At the r2SCAN meta-GGA level, Sc2Rh3Ir3 (Pmmm) shows a hyperbolic bandwidth of 0.00 eV and a ⟨ε2^inter⟩ (800–2500 nm) of 60.
According to r2SCAN meta-GGA, CaCu2Si (P63/mmc) has a hyperbolic bandwidth of 0.22 eV and a ⟨ε2^inter⟩ (800–2500 nm) of 12.
At the r2SCAN meta-GGA level, Au7Ga5 (P-1) shows a hyperbolic bandwidth of 0.00 eV and a ⟨ε2^inter⟩ (800–2500 nm) of 64.
According to r2SCAN meta-GGA, Cu6Ga6Sn (Immm) has a hyperbolic bandwidth of 0.00 eV and a ⟨ε2^inter⟩ (800–2500 nm) of 68.
According to r2SCAN meta-GGA, La2ZnN2 (I4/mmm) has a hyperbolic bandwidth of 0.79 eV and a ⟨ε2^inter⟩ (800–2500 nm) of 16.
At the r2SCAN+rVV10 level, PdSnTe4 (P2/m) shows a hyperbolic bandwidth of 0.00 eV and a ⟨ε2^inter⟩ (800–2500 nm) of 59.
At the r2SCAN meta-GGA level, Sc3Te2Se (C2/m) shows a hyperbolic bandwidth of 0.00 eV and a ⟨ε2^inter⟩ (800–2500 nm) of 27.
At the r2SCAN meta-GGA level, Zr5Zn (Cmmm) shows a hyperbolic bandwidth of 0.00 eV and a ⟨ε2^inter⟩ (800–2500 nm) of 54.